Compound	Space group	Functional	Unit cell volume (Z = 16) [Å³]	Volume per atom [Å³]
CaCoO2	Fd-3m	DFT-r2SCAN	729.0	11.39